{"compound": "monoclinic InMg16Sr2", "space_group": "Cm, no. 8", "system": "spin-orbit: if heavy", "method": "r²SCAN with the coupling to phonons", "Sommerfeld coefficient γ (r2SCAN, SOC-corrected where applicable) [mJ/(mol K²)]": 22.84}
{"compound": "monoclinic SbTeSe4", "space_group": "P2/m, no. 10", "method": "Eliashberg theory (on r²SCAN's linear response, with PBEsol's spin-orbit correction)", "Sommerfeld coefficient γ (r2SCAN, SOC-corrected where applicable) [mJ/(mol K²)]": 12.71, "anisotropic Eliashberg Tc (r2SCAN, with any spin-orbit correction) [K]": 6.3, "electron-phonon coupling strength": 1.03, "r2SCAN superconducting transition temperature from isotropic Eliashberg theory including any spin-orbit correction [K]": 6.1, "r2SCAN pairing gap variation over the Fermi surface, with spin-orbit correction if any [%]": 34, "intrinsic London penetration depth from r²SCAN, with any correction for spin-orbit coupling [nm]": 116}
{"compound": "Ti5ON4", "space_group": "Immm", "method": "r²SCAN with the coupling to phonons", "Sommerfeld coefficient γ (r2SCAN, SOC-corrected where applicable) [mJ/(mol K²)]": 25.78}
{"compound": "BiZr2O2", "space_group": "I4/mmm", "method": "Eliashberg theory (on r²SCAN's linear response, with PBEsol's spin-orbit correction)", "Sommerfeld coefficient γ (r2SCAN, SOC-corrected where applicable) [mJ/(mol K²)]": 4.97, "anisotropic Eliashberg Tc (r2SCAN, with any spin-orbit correction) [K]": 0.2, "electron-phonon coupling strength": 0.37, "superconducting transition temperature from isotropic Eliashberg theory [K]": 0.2, "intrinsic London penetration depth from r²SCAN, with any correction for spin-orbit coupling [nm]": 82, "ξ_clean (r²SCAN, incl. spin-orbit coupling correction, if any) [nm]": 1994}